monoclinic Sr2Pd2Si3Ge3 (space group C2) | PET-MAD-S 1.6 (machine-learned potential) | unit cell volume: 390.8 Å³ | number of formula units Z: 2 | volume per atom: 19.54 Å³
hexagonal DyNiP (space group P6_3/mmc) | r2SCAN | cell volume V: 200.3 Å³ | number of formula units Z: 4 | volume per atom: 16.69 Å³
hexagonal La3Y4Ni3 (space group P6_3mc) | PBEsol | conventional cell volume (Z = 2): 504.0 Å³
tetragonal WRu3Ga2 (space group P4/mmm) | r2SCAN | unit cell volume: 83.70 Å³ | number of formula units Z: 1
GdNiO3 (space group Pnma) | r2SCAN | unit-cell volume: 214.6 Å³ | number of atoms in the cell: 20
monoclinic Pd4AuNiSn4 (space group Pm) | r2SCAN | volume of the unit cell: 186.8 Å³ | number of formula units Z: 1
Pb3(B3O7)(NO3) (space group Pnma) | SCAN | unit cell volume (Z = 4): 917.3 Å³ | volume per atom: 13.49 Å³
monoclinic Nb4Mo3WB4 (space group Cm) | PET-MAD-S 1.6 (machine-learned potential) | unit cell volume: 308.1 Å³ | number of formula units Z: 2
rhombohedral LiGe3SbTe5 (space group R3m) | r²SCAN+rVV10 | unit cell volume (hexagonal axes, 30 atoms): 820.5 Å³
chalcopyrite CuBSe2 | rVV10 | unit cell volume: 283.1 Å³ | number of formula units Z: 4
orthorhombic LiCrVO4 (space group Imma) | r²SCAN+U | volume of the unit cell: 282.0 Å³ | number of atoms in the cell: 28
Na17Ba14CaN6 (space group P-1) | r2SCAN | unit-cell volume: 1570 Å³ | number of formula units Z: 1 | volume per atom: 41.32 Å³
tetragonal Bi2Nb9O7 (space group I4mm) | r2SCAN | unit cell volume (36 atoms): 554.8 Å³ | volume per atom: 15.41 Å³
Ag8Cd4Si4Te7Se8S (space group P1) | r²SCAN+rVV10 | unit-cell volume (32 atoms): 874.2 Å³
trigonal Ta3SeBr6Cl (space group P3m1) | r²SCAN+rVV10 | volume of the unit cell (11 atoms): 278.2 Å³
tetragonal ZrOS (space group P4/nmm) | LDA | cell volume V: 78.35 Å³ | number of atoms in the cell: 6 | volume per atom: 13.06 Å³
rhombohedral Sc8CP3Se3 (space group R-3m) | r2SCAN | volume of the unit cell (hexagonal axes): 900.5 Å³ | number of atoms in the cell: 45
tetragonal BaSrTiSnO6 (space group P4mm) | PBEsol | volume of the conventional unit cell: 130.1 Å³ | number of atoms in the cell: 10
orthorhombic CsKMg2BiSb (space group Aem2) | PBEsol | unit-cell volume: 1672 Å³ | number of formula units Z: 8
Mn3Co2Ge5 (space group P3m1) | r2SCAN | cell volume V (50 atoms): 806.5 Å³ | volume per atom: 16.13 Å³
orthorhombic CuO2 (space group Cmcm) | PBE+D3(BJ) | cell volume V: 112.8 Å³ | number of formula units Z: 4
monoclinic Sc2CuAgO4 (space group P2/m) | HSE06 | unit cell volume (8 atoms): 107.3 Å³
orthorhombic TlCuHfS3 (space group Cmcm) | r²SCAN+rVV10 | cell volume: 501.8 Å³ | number of atoms in the cell: 24 | volume per atom: 20.91 Å³
hexagonal BeZn2STe2 (space group P6_3mc) | PET-OMat-S+D3(BJ) (machine-learned potential) | cell volume: 277.0 Å³ | number of atoms in the cell: 12